Formula & Symmetry & Functional & Result \\
\hline
Ca₅Mg₄Co₂ & #55 & DFT (PBE) & volume of the unit cell (Z = 2) 584.3 Å³ \\
LiAgGa₂Se₄ & #121 & DFT (LDA) & volume of the unit cell 360.6 Å³; number of atoms in the cell 16 \\
La₂Pd₄GaAl₃ & #115 & PET-OMAD-S (machine-learned potential) & volume of the unit cell 191.7 Å³; number of atoms in the cell 10 \\
Li₂CuTaO₄ & #12 & DFT (r2SCAN) & volume of the unit cell (Z = 6) 498.7 Å³ \\
Ni₆AgCu & #2 & SevenNet-l3i5 (machine-learned potential) & volume of the unit cell 94.17 Å³; number of atoms in the cell 8 \\
Na₂Li₂Ba₃SrH₁₂ & #115 & DFT (PBE) & volume of the unit cell 274.1 Å³; number of formula units Z 1; volume per atom 13.71 Å³ \\
NiPtIn4 & P4/mmm & DFT (r2SCAN) & volume of the unit cell 124.3 Å³; number of atoms in the cell 6; volume per atom 20.72 Å³ \\
BaPtZn & #194 & DFT (PBEsol) & volume of the unit cell 150.5 Å³; number of formula units Z 2 \\